Calculated properties

| crystal | space group | functional | principal component of the electric field gradient at the cerium site [×10²¹ V/m²] | (Vxx − Vyy)/Vzz at the Ce site | principal component of the electric field gradient at the bromine site [×10²¹ V/m²] | (Vxx − Vyy)/Vzz at the Br site | unsigned quadrupole coupling constant (QCC) of Br [MHz] | highest NQR transition frequency for Br [MHz] |
|---|---|---|---|---|---|---|---|---|
| CeBr2Cl2 | P2/c | r2SCAN+rVV10 | -5.41 | 0.91 | 5.32 | 0.42 | 39.7 | 20.4 |